Simulation summary

compound, space group, functional, remark, result
RuNiAl₂, "Fm3̄m, no. 225", PBE, -, unit-cell volume (16 atoms) 205.1 Å³
ordered CdS₀.₅Se₀.₅, "P4/mmm, no. 123", LDA, -, unit cell volume (4 atoms) 82.87 Å³
NbTaAl₆, "P4/mmm, no. 123", PET-MAD-S 1.6 (machine-learned potential), -, unit-cell volume 125.5 Å³; number of formula units Z 1
Ag₂InGaSe₄, "I4̄, no. 82", r2SCAN, -, cell volume 423.0 Å³; number of formula units Z 2
Ge₃As₄, "P6₃/m, no. 176", PET-MAD-S 1.6 (machine-learned potential), -, volume of the conventional unit cell (14 atoms) 378.8 Å³
HfTi₂Ta₂NbN₆, "Pmm2, no. 25", PET-OMAD-S (machine-learned potential), -, unit-cell volume 123.5 Å³; number of formula units Z 1
Pt₃In₂, "P6₃/mmc, no. 194", r2SCAN, -, unit cell volume 377.6 Å³; number of atoms in the cell 20; volume per atom 18.88 Å³
Pb₂Ge₃C, "P3m1, no. 156", PBEsol, -, unit-cell volume 144.8 Å³; number of formula units Z 1
AgCo₅O₈, "I4̄m2, no. 119", r2SCAN+U, -, unit-cell volume 275.0 Å³; number of atoms in the cell 28
SrPdSb, "P6̄m2, no. 187", LDA, -, cell volume 76.25 Å³; number of formula units Z 1
Sr2TiRuO6, P4/mmm, PBEsol, doubtful, cell volume (Z = 1) 118.3 Å³
Rh₂WO₆, "P4₂/mnm, no. 136", r2SCAN+rVV10, -, cell volume 192.8 Å³; number of formula units Z 2
TaPtSi, "F4̄3m, no. 216", LDA, -, unit-cell volume 205.8 Å³; number of formula units Z 4
Ge4TeSe3, R3m, PBEsol, -, unit cell volume (hexagonal axes) 555.4 Å³; number of formula units Z 3
FeAu₄Cu₃, "Pmmm, no. 47", r2SCAN, -, conventional cell volume (8 atoms) 117.9 Å³
Mn₉Cu₂Al₅, "R3̄m, no. 166", r2SCAN, -, volume of the unit cell (hexagonal axes) 663.8 Å³; number of atoms in the cell 48
Ga₇P₄As₂Sb, "R3m, no. 160", PBEsol, -, cell volume V (hexagonal axes) 921.7 Å³; number of formula units Z 3
CuCoSe₂, "P4̄m2, no. 115", optB88-vdW, not the ground state, cell volume V (Z = 1) 79.75 Å³
Ru₅Ir₆Co, "Immm, no. 71", r2SCAN, -, unit-cell volume 328.6 Å³; number of formula units Z 2; volume per atom 13.69 Å³
In₂TeO₆, "P321, no. 150", r2SCAN, -, unit-cell volume (27 atoms) 334.0 Å³
EuGa₂Se₄, "Fddd, no. 70", HSE06, -, unit cell volume 6041 Å³; number of formula units Z 32; volume per atom 26.97 Å³
K3LiSiS4, C2, PBE, -, volume of the unit cell 959.8 Å³; number of atoms in the cell 36
TaS₃, "P2₁/m, no. 11", r2SCAN+rVV10, -, conventional cell volume (8 atoms) 144.4 Å³
LiAlCl₄, "Pmn2₁, no. 31", r2SCAN+rVV10, -, conventional cell volume 292.9 Å³; number of atoms in the cell 12